Calculated properties

film of Pm-3m LaMg (111) on Pnma SrZnO2 (001); r2SCAN+rVV10 with HSE06 band edges (remark: this method failed a lab check: a barrier's change between two metals on one substrate); electron barrier 0.46 eV; hole barrier 3.40 eV
La2O2(SeO3) [Pc]; DFT-r2SCAN; hole mass (at 7° from the normal to the ab plane) 2.9 m_e; hole mass (at 7° from a) 7.5 m_e
Ti5N4 [I4/m, tetragonal], spin polarization neglected; DFT-r2SCAN; energy of formation -1.8 eV per atom
LuScAu2O6 [P2/m]; SevenNet-0 (machine-learned potential); shear modulus (Hill average) 38.94 GPa; Young's modulus (Hill average) 105.4 GPa; Poisson's ratio (Hill average) 0.354; longitudinal speed of sound in a polycrystal 4.478 km/s; transverse speed of sound in a polycrystal 2.130 km/s; elastic Debye temperature 297.9 K